{"formula": "CoS5Y6", "sg": "C2/m", "xc": "DFT (r2SCAN)", "bulk modulus [GPa]": 81}
{"formula": "Cu2MgSiTe4", "sg": "I-42m", "xc": "r²SCAN+rVV10", "bulk modulus [GPa]": 55}